First-principles data

SrIr2P2 (#154); r2SCAN; thermal pressure at 300 K (a) 2.9 MPa/K; thermal pressure at 300 K (b) 2.9 MPa/K; thermal pressure at 300 K (c) 2.9 MPa/K